Computed values

| Crystal | Space group | Case | Method | N–host binding energy for a single guest atom [eV] | ΔV_rel(N_i) [Å3] | Change in the cell's net magnetic moment due to a single nitrogen interstitial [μB] |
|---|---|---|---|---|---|---|
| Sc3PS2 | Immm | interstitial N | r2SCAN meta-GGA | -0.48 | 11.5 | 0.00 |